Simulation summary

r²SCAN gives Cr1 Ge3 La1 in #194 a magnetic moment per formula unit of 0.00 μB.